{"formula": "WPO4", "sg": "Amm2", "xc": "HSE12s", "cell volume V (12 atoms) [Å³]": 183.5}
{"formula": "lithium metagermanate (Li2GeO3)", "sg": "Cmc21", "xc": "r²SCAN", "cell volume (24 atoms) [Å³]": 254.9}